Computed values

formula & space group & functional & result \\
\hline
BaC$_{2}$ & Cmcm, No. 63 & r2SCAN & volume of the conventional unit cell 211.7 Å³; number of atoms in the cell 12 \\
In$_{2}$MgS$_{4}$ & R$\bar{3}$m, No. 166 & r²SCAN+rVV10 & volume of the conventional unit cell (hexagonal axes, 21 atoms) 496.2 Å³ \\
ZnPdLu$_{2}$ & Fm$\bar{3}$m, No. 225 & r2SCAN & volume of the conventional unit cell (16 atoms) 325.1 Å³ \\
OsFeB$_{4}$ & Pmn2$_{1}$, No. 31 & r2SCAN & volume of the conventional unit cell (12 atoms) 97.32 Å³; volume per atom 8.110 Å³ \\